* trisilver phosphate (Pmn21, #31): r²SCAN cell volume V 221.0 Å³, number of formula units Z 2, volume per atom 13.81 Å³
* Hf2SnSiO8 (I-4m2, #119): PBE unit cell volume 292.1 Å³, number of formula units Z 2
* HfPtSi (Pnma, #62): PET-OMAD-S (machine-learned potential) cell volume V (Z = 4) 189.4 Å³
* titanium monoaluminide (Pnma, #62): PBEsol volume of the unit cell 126.5 Å³, number of atoms in the cell 8
* MgBe2F6 (P43212): r²SCAN volume of the unit cell (36 atoms) 491.4 Å³
* Nb4W2Ta3Mo (Amm2, #38): PBE cell volume V 348.4 Å³, number of formula units Z 2
* In2SnO4 (P21/c): r²SCAN+rVV10 unit cell volume (14 atoms) 225.1 Å³, volume per atom 16.08 Å³
* monobromosilane (Cmc21, #36): r²SCAN+D4 unit cell volume 351.2 Å³, number of formula units Z 4
* RbCeS2 (R-3m, #166): r²SCAN unit cell volume (hexagonal axes, 12 atoms) 360.5 Å³
* TlLu2F7 (Cmmm): r²SCAN unit cell volume 326.8 Å³, number of formula units Z 2
* Y5Tl2Al2 (Cmce, #64): r²SCAN unit cell volume (Z = 4) 994.7 Å³
* In4AlPSb4 (R3m, #160): PBEsol conventional cell volume (hexagonal axes) 947.1 Å³, number of atoms in the cell 30
* W3Mo4 (Fmmm, #69): EAM (force field) unit cell volume 441.0 Å³, number of formula units Z 4
* CoCu (P4/mmm, #123): LDA unit cell volume (2 atoms) 20.99 Å³, volume per atom 10.49 Å³
* In2SbBi (P4mm, #99): PBE+D3(BJ) cell volume (Z = 1) 114.0 Å³
* LaTiP2 (R-3m, #166): PBEsol unit cell volume (hexagonal axes) 238.6 Å³, number of atoms in the cell 12, volume per atom 19.88 Å³